| Compound | Method | Minimum distance across the interface d<sub>min</sub> [Å] | Interface dipole (ID) [eV] |
|---|---|---|---|
| FeAl<sub>3</sub>Si<sub>2</sub> (110)/tetragonal PbTiO<sub>3</sub> (100) | r²SCAN+rVV10 | 1.76 | 0.93 |
| Ni<sub>2</sub>Si (001)/Cu<sub>2</sub>ZnSiTe<sub>4</sub> (001) | r²SCAN+rVV10 | 2.38 | 0.39 |
| Im-3m W(100) on Cmcm InBr(010) | r²SCAN+rVV10 | 2.73 | 1.43 |
| TbAs (100)/SrSe (100) | r²SCAN+rVV10 | 3.15 | 0.53 |